Calculated properties

r2SCAN predicts that Ba2RhNbO6 [Fm-3m] has a mean Bader basin volume (Ba) of 20.7 Å³, a mean Bader basin volume (Rh) of 11.5 Å³, a mean Bader basin volume (Nb) of 8.9 Å³ and a mean Bader basin volume (O) of 11.8 Å³.

r2SCAN predicts that La3PtSi3 [C2/m] has a mean Bader basin volume (La) of 23.9 Å³, a mean Bader basin volume (Pt) of 27.1 Å³ and a mean Bader basin volume (Si) of 23.9 Å³.

r2SCAN+rVV10 gives AlPSe3 [C2/m] a mean Bader basin volume (Al) of 6.0 Å³, a mean Bader basin volume (P) of 23.5 Å³ and a mean Bader basin volume (Se) of 32.9 Å³.

r2SCAN predicts that L12 titanium trialuminide has a mean Bader basin volume (Ti) of 12.2 Å³ and a mean Bader basin volume (Al) of 16.6 Å³.

r2SCAN gives Li4DyY3S8 [R-3m] a mean Bader basin volume (Li) of 4.0 Å³, a mean Bader basin volume (Dy) of 15.3 Å³, a mean Bader basin volume (Y) of 14.1 Å³ and a mean Bader basin volume (S) of 31.7 Å³.

r2SCAN+rVV10 predicts that Ag2S3 [Fdd2] has a mean Bader basin volume (Ag) of 21.1 Å³ and a mean Bader basin volume (S) of 23.1 Å³.

r2SCAN+rVV10 predicts that La2SnAs [Cmcm] has a mean Bader basin volume (La) of 24.9 Å³, a mean Bader basin volume (Sn) of 36.0 Å³ and a mean Bader basin volume (As) of 37.5 Å³.

r2SCAN predicts that LaPtGa2Si [I4mm] has a mean Bader basin volume (La) of 21.5 Å³, a mean Bader basin volume (Pt) of 25.4 Å³, a mean Bader basin volume (Ga) of 15.9 Å³ and a mean Bader basin volume (Si) of 18.9 Å³.

r2SCAN gives RbLiS [P4/nmm] a mean Bader basin volume (Rb) of 28.1 Å³, a mean Bader basin volume (Li) of 3.7 Å³ and a mean Bader basin volume (S) of 38.8 Å³.

r2SCAN gives W4Cr2Al3C3 [C2/c] a mean Bader basin volume (W) of 17.0 Å³, a mean Bader basin volume (Cr) of 11.0 Å³, a mean Bader basin volume (Al) of 11.8 Å³ and a mean Bader basin volume (C) of 9.3 Å³.

r2SCAN+rVV10 predicts that Bi2IrSe4Cl [C2/m] has a mean Bader basin volume (Bi) of 22.9 Å³, a mean Bader basin volume (Ir) of 18.0 Å³, a mean Bader basin volume (Se) of 25.2 Å³ and a mean Bader basin volume (Cl) of 26.2 Å³.

r2SCAN predicts that Zr3Co7Cu2 [R-3m] has a mean Bader basin volume (Zr) of 13.8 Å³, a mean Bader basin volume (Co) of 13.6 Å³ and a mean Bader basin volume (Cu) of 12.9 Å³.

r2SCAN gives WPt6Ag [P4/mmm] a mean Bader basin volume (W) of 12.3 Å³, a mean Bader basin volume (Pt) of 16.2 Å³ and a mean Bader basin volume (Ag) of 13.9 Å³.

r2SCAN+U gives Sr3CaMnO6 [R-3c] a mean Bader basin volume (Sr) of 16.3 Å³, a mean Bader basin volume (Ca) of 11.8 Å³, a mean Bader basin volume (Mn) of 6.8 Å³ and a mean Bader basin volume (O) of 14.1 Å³.

r2SCAN+rVV10 predicts that C18H34MgN4O14 [P-1] has a mean Bader basin volume (N) of 15.3 Å³, a mean Bader basin volume (H) of 4.1 Å³, a mean Bader basin volume (Mg) of 4.5 Å³, a mean Bader basin volume (C) of 8.8 Å³ and a mean Bader basin volume (O) of 17.4 Å³.

r2SCAN+rVV10 gives K2Cu2ThTe4 [C2/m] a mean Bader basin volume (K) of 22.4 Å³, a mean Bader basin volume (Cu) of 16.3 Å³, a mean Bader basin volume (Th) of 23.2 Å³ and a mean Bader basin volume (Te) of 43.4 Å³.

r2SCAN predicts that Ni3Cu2Ge [Cmmm] has a mean Bader basin volume (Ni) of 11.0 Å³, a mean Bader basin volume (Cu) of 10.7 Å³ and a mean Bader basin volume (Ge) of 12.7 Å³.

r2SCAN+rVV10 gives C5H3AgBrNO3S [C2/c] a mean Bader basin volume (Ag) of 19.1 Å³, a mean Bader basin volume (C) of 10.1 Å³, a mean Bader basin volume (O) of 15.6 Å³, a mean Bader basin volume (N) of 13.1 Å³, a mean Bader basin volume (H) of 5.4 Å³ and a mean Bader basin volume (S) of 5.0 Å³.

r2SCAN+U predicts that Cu3GeO4 [I-42m] has a mean Bader basin volume (Cu) of 12.3 Å³, a mean Bader basin volume (Ge) of 7.7 Å³ and a mean Bader basin volume (O) of 12.4 Å³.

r2SCAN+U predicts that Ba3CaCuSi6O17 [Ama2] has a mean Bader basin volume (Ba) of 25.1 Å³, a mean Bader basin volume (Ca) of 12.0 Å³, a mean Bader basin volume (Cu) of 12.7 Å³, a mean Bader basin volume (Si) of 2.8 Å³ and a mean Bader basin volume (O) of 17.1 Å³.

r2SCAN+rVV10 gives 3R-molybdenum(IV) telluride a mean Bader basin volume (Mo) of 16.1 Å³ and a mean Bader basin volume (Te) of 30.7 Å³.

r2SCAN+U+rVV10 gives CeFeBr6 [P-31m] a mean Bader basin volume (Ce) of 18.6 Å³, a mean Bader basin volume (Fe) of 11.5 Å³ and a mean Bader basin volume (Br) of 37.0 Å³.

r2SCAN predicts that Mo5Mn [Cmmm] has a mean Bader basin volume (Mo) of 15.9 Å³ and a mean Bader basin volume (Mn) of 12.2 Å³.

r2SCAN predicts that LaAl3O6 [C2/c] has a mean Bader basin volume (La) of 18.2 Å³, a mean Bader basin volume (Al) of 3.7 Å³ and a mean Bader basin volume (O) of 16.9 Å³.